Simulation summary

| Compound | Case | Theory | Remark | ZPL (e⁻ capture at q = 0) [eV] | Structural relaxation energy after a defect of charge 0 captures an electron [eV] | Mean phonon energy E$_{ph}$ for capture of an electron by the 0 charge state [meV] | Lower bound on the Huang–Rhys factor S for electron capture in charge state 0 | Classical energy barrier to non-radiative electron capture by the defect in charge state 0 [eV] | Emission peak energy for radiative electron capture in charge state 0 [eV] |
|---|---|---|---|---|---|---|---|---|---|
| 15R-ZnS | substitutional copper on the zinc site, site 3a: 0 0 0 | r2SCAN with HSE06 band edges | further charges may be stable | 2.22 | 0.20 | 34 | 5.7 | 5.22 | 2.02 |